## C<sub>18</sub>H<sub>10</sub>Cl<sub>2</sub>N<sub>2</sub> (P2<sub>1</sub>/c, No. 14)
r²SCAN+rVV10 shifted to the HSE06 gap results
refractive index at long wavelengths: 2.04
electronic permittivity: 4.17
refractive index at 589 nm: 2.19
birefringence at long wavelengths: 0.764
birefringence at 589 nm: 0.979
Abbe number: 7.1

## Nb5Sn (P-3m1)
r2SCAN results
density: 8.74 g/cm³
energy above competing phases: 38 meV/atom
cohesive energy: 6.02 eV/atom
states at Fermi level: 0.88 per eV per atom